## half-Heusler YNiBi
r2SCAN results
average Y vibrational frequency ω_av: 152 cm^-1
average Ni vibrational frequency ω_av: 150 cm^-1
average Bi vibrational frequency ω_av: 98 cm^-1